Simulation summary

compound & symmetry & system & theory & calculated band gap [eV] \\
\hline
W3MoS2Se6 & P3m1 & +0.75% biaxial strain in the (0001) plane & SCAN & 0.46 \\